First-principles data

We ran r²SCAN+rVV10 on BAlO$_{x}$N$_{y}$ glass (B:Al = 63:37, O:N = 76:24) (remark: a learned potential made the glass) and found that its dielectric constant (electronic part) is 2.76 and its static dielectric constant is 5.93.

When Y$_{0.35}$Si$_{0.3}$B$_{0.2}$Al$_{0.15}$O$_{1.65}$ glass is calculated with r²SCAN+rVV10 (remark: a learned potential made the glass), the dielectric constant (electronic part) is 2.92 and the static dielectric constant is 9.48.

We ran r²SCAN+rVV10 on As$_{0.39}$Te$_{0.61}$ glass (remark: a learned potential made the glass) and found that its dielectric constant (electronic part) is 18.9 and its static dielectric constant is 40.2.

When La$_{0.5}$Pb$_{0.19}$Hf$_{0.17}$Bi$_{0.14}$O$_{1.49}$ glass is calculated with r²SCAN+rVV10 (remark: a learned potential made the glass), the dielectric constant (electronic part) is 4.61 and the static dielectric constant is 24.9.

We ran r²SCAN+rVV10 on amorphous Zr32Si17Te51 oxide (remark: a learned potential made the glass) and found that its dielectric constant (electronic part) is 4.07 and its static dielectric constant is 15.8.

When Ga$_{0.2}$Ge$_{0.18}$S$_{0.62}$ glass is calculated with r²SCAN+rVV10 (remark: a learned potential made the glass), the dielectric constant (electronic part) is 5.24 and the static dielectric constant is 9.47.

When B$_{0.55}$Ca$_{0.45}$O$_{1.275}$ glass is calculated with r²SCAN+rVV10 (remark: a learned potential made the glass), the dielectric constant (electronic part) is 2.71 and the static dielectric constant is 8.42.

We ran r²SCAN+rVV10 on amorphous B30Y26Zr24Si20 oxide (remark: a learned potential made the glass) and found that its dielectric constant (electronic part) is 3.30 and its static dielectric constant is 11.7.

We ran r²SCAN+rVV10 on Hf$_{0.45}$Si$_{0.28}$Mg$_{0.18}$Ti$_{0.09}$O$_{1.82}$ glass (remark: a learned potential made the glass) and found that its dielectric constant (electronic part) is 3.55 and its static dielectric constant is 13.4.

We ran r²SCAN+rVV10 on Hf$_{0.58}$La$_{0.21}$Si$_{0.21}$O$_{1.895}$ glass (remark: a learned potential made the glass) and found that its dielectric constant (electronic part) is 3.94 and its static dielectric constant is 17.9.